{"compound": "OsBa2P2", "space_group": "I4/mmm, #139", "method": "DFT-LDA", "D(E) averaged from about 0.2 eV below to about 0.2 eV above EF [states/eV per atom]": 0.538, "spin polarization near the Fermi level [%]": -25.50, "maximum atom-resolved spin moment [μ_B]": 0.265}
{"compound": "Al3Cu2", "space_group": "P-3m1, #164", "system": "Fe_Al (11-fold site), 1-in-18 replacement", "method": "BEEF-vdW", "remark": "doubtful", "substitution energy E_sub [eV]": 0.14}
{"compound": "ferroelectric orthorhombic hafnium(IV) oxide", "system": "La_Hf–Sr_Hf pair", "method": "r2SCAN meta-GGA", "remark": "the host may rearrange around La_Hf–Sr_Hf(0)", "acceptor ionization energy (0/1-) [eV]": 0.30}
{"compound": "BeZnTe2", "space_group": "Pmc21, #26", "method": "r²SCAN+rVV10", "cv at 298 K [J/(g K)]": 0.272}
{"compound": "Cd3BeMg2S6", "space_group": "P3m1, #156", "method": "PET-OMat-S (machine-learned potential)", "bulk elastic modulus [GPa]": 56}
{"compound": "a-Se0.62Ge0.28Sb0.1", "method": "r²SCAN+rVV10", "remark": "a learned potential made the glass", "gravimetric density [g/cm³]": 4.479, "elastic modulus (E) [GPa]": 17.075, "average number of nearest neighbors per atom": 2.650, "avg. bond length [Å]": 2.449, "energy of formation from the elements [eV/atom]": -0.191}
{"compound": "AgAuAl2O4", "space_group": "P-6m2", "system": "+1% uniaxial strain along [0001]", "method": "PBEsol+D3", "mean atomic volume [Å³ per atom]": 11.0}
{"compound": "Ta2ZrHfCr2C6", "space_group": "Pmm2, #25", "system": "1/1 superlattice", "method": "SevenNet-0 (machine-learned potential)", "mean atomic volume [Å³ per atom]": 11.1}
{"compound": "Bi2PbS4", "space_group": "Pnma, #62", "method": "MS2", "c33 [GPa]": 72.0, "c44 [GPa]": 37.9, "c66 [GPa]": 22.9}
{"compound": "Hf2Zr4Ga3N3", "space_group": "P1", "method": "GAM", "E_form [eV/atom]": -0.83}
{"compound": "Nb6ZnTe8", "space_group": "P-3, #147", "method": "r2SCAN meta-GGA", "E_form [eV/atom]": -0.46}
{"compound": "Rb2Cu2STe", "space_group": "Amm2", "system": "Sb substituting for S, 1 in 6", "method": "DFT-LDA", "remark": "doubtful: it includes the strain energy of another functional's geometry", "substitution energy E_sub [eV]": 2.68}
{"compound": "TiSc2GeO7", "space_group": "Cm, #8", "method": "HSE06 hybrid DFT", "remark": "doubtful: it includes the strain energy of another functional's geometry", "energy relative to the composition-weighted average of Sc2Ge2O7 and Sc2Ti2O7 in their C2/m forms [meV/atom]": -4.383}
{"compound": "C14H8Cl2FeN5S2", "space_group": "P-1, #2", "method": "r²SCAN+rVV10", "E_form [eV/atom]": -0.05}
{"compound": "anti-ThCr2Si2-type BiGd2O2", "system": "+1% biaxial strain parallel to (001)", "method": "HSE06 hybrid DFT", "D(E) averaged from about 0.2 eV below to about 0.2 eV above EF [states/eV per atom]": 0.109, "spin polarization near the Fermi level [%]": -1.70, "maximum atom-resolved spin moment [μ_B]": 6.935, "energy difference ΔE with respect to the unstrained lattice [meV/atom]": 2.357, "avg. in-plane stress (+ = tension) [GPa]": 1.748}
{"compound": "CrNb4ZrC6", "space_group": "P2/m, #10", "system": "neutral Zr_Nb (site 2 of 2), 24 atoms per supercell", "method": "MVS", "remark": "not the ground state", "D(E) averaged from about 0.4 eV below to about 0.4 eV above EF [states/eV per atom]": 0.321, "spin polarization near the Fermi level [%]": 15.24, "M_tot per cell [μ_B]": 4.266, "maximum atom-resolved spin moment [μ_B]": 2.440}
{"compound": "Hf5Ge3", "space_group": "P63/mcm", "system": "at 600 K", "method": "r2SCAN meta-GGA", "frequency below which phonons contribute 50% of κL in 100 nm grains [1/cm]": 64, "frequency below which phonons contribute 90% of κL in 100 nm grains [1/cm]": 156}
{"compound": "Rb5SiO5H", "space_group": "C2/m, #12", "method": "r2SCAN meta-GGA", "formation energy relative to the convex hull [meV/atom]": 0.0, "cohesive energy per atom [eV/atom]": 4.05, "volumetric mass density [g/cm³]": 3.90}
{"compound": "molybdenum(IV) telluride (MoTe2)", "space_group": "P-6m2, #187", "system": "for T = 300 K", "method": "r²SCAN+rVV10", "phonon frequency below which 50% of the heat is carried [1/cm]": 50, "phonon frequency below which 90% of the heat is carried [1/cm]": 90}
{"compound": "Cr2Sr3O6", "space_group": "I4/mmm, #139", "method": "HSE06 hybrid DFT", "calculated smallest direct gap [eV]": 1.29}
{"compound": "Ti2Ge3Si", "space_group": "C2221, #20", "system": "(131) surface", "method": "r2SCAN meta-GGA", "surface energy [J/m^2]": 1.44}
{"compound": "Ir2CoY2", "space_group": "Immm, #71", "method": "r2SCAN meta-GGA", "bulk elastic modulus [GPa]": 137}
{"compound": "rock-salt ThSe(100) on a hexagonal Ru(10-10) substrate", "method": "r²SCAN+rVV10", "interface separation energy [J/m^2]": 3.52, "minimum interfacial distance [Å]": 2.57, "contact potential Vc [eV]": -2.11}
{"compound": "Cu6Pd", "space_group": "R-3m, #166", "system": "Pt_Cu (site 3 of 3), 1-in-24 replacement", "method": "r²SCAN+SOC", "D(E) averaged from about 0.4 eV below to about 0.4 eV above EF [states/eV per atom]": 0.309}
{"compound": "YbNdSe3", "space_group": "Cmcm, #63", "method": "HSE06 hybrid DFT", "remark": "4f levels left out", "calculated bandgap energy [eV]": 1.06}
{"compound": "Pd2Cu3Ga8", "space_group": "Cmmm", "method": "r2SCAN meta-GGA", "width of the hyperbolic region [eV]": 0.00, "mean imaginary part of the interband dielectric function from 800 to 2500 nm": 43}
{"compound": "Pt3Pd4Rh", "space_group": "Pmm2, #25", "method": "r2SCAN meta-GGA", "unsigned on-site spin magnetic moment (Rh, w/ SOC) [μ_B]": 1.06, "total spin mag. moment incl. SO coupling [μB per formula unit]": 2.92}
{"compound": "GaAu3Ba4", "space_group": "Pmm2, #25", "method": "r2SCAN meta-GGA", "density of states at the Fermi level [per eV per atom]": 0.60}
{"compound": "SrBa2Li4As4", "space_group": "Immm, #71", "method": "r2SCAN meta-GGA", "shear modulus μ [GPa]": 31.5, "elastic modulus (E) [GPa]": 75.4, "Poisson's ratio": 0.20, "volumetric mass density [g/cm³]": 4.49, "hydrostatic bulk modulus [GPa]": 41.1, "universal elastic anisotropy (AU)": 0.19}
{"compound": "Zn4MgSe5", "space_group": "I-4m2, #119", "system": "-1.5% biaxial strain parallel to (001)", "method": "DFT (PBEsol)", "total (electronic + ionic) dielectric constant": 9.5}
{"compound": "CuZn(110)–LaPO4(001) interface", "method": "r²SCAN+rVV10", "remark": "this method failed a lab check: a work of adhesion's change between two substrates", "work of interfacial separation per unit area [J/m^2]": 0.62, "work of adhesion (capped at twice the metal surface energy) [J/m^2]": 0.62, "contact angle θ [°]": 128}
{"compound": "RhMgSi2", "space_group": "Cmcm, #63", "method": "r2SCAN meta-GGA", "Bader partial charge averaged over Mg sites [e]": 1.62, "Bader partial charge averaged over Rh sites [e]": -1.73, "Bader partial charge averaged over Si sites [e]": 0.06}